Computed values

Task: estimate the DFT-PBEsol result for RuCoPtSi6 (P3m1).
Answer: volume of the conventional unit cell 129.1 Å³ and number of formula units Z 1

Q: What does DFT-r2SCAN give for TlIF6 (P1)?
A: The unit cell volume is 144.6 Å³, the number of atoms in the cell is 8 and the volume per atom is 18.08 Å³.